Formula	Symmetry	System	Theory	Remark	Result
ordered PbSe0.5Te0.5	R-3m	under biaxial strain of +1% in the (0001) plane	GFN1-xTB (tight binding)	without LO-TO splitting	top optical phonon 166 cm-1
ordered Hg0.5Zn0.5I2	P-4m2	-	DFT (r2SCAN)	-	density-of-states mass of the electrons 0.28 mₑ; electron mass in the lightest direction 0.29 mₑ; electron mass in the heaviest direction 0.33 mₑ; electrons' distance to the next band at their edge 1.37 eV; density-of-states mass of the holes 2.84 mₑ; hole mass in the lightest direction 1.01 mₑ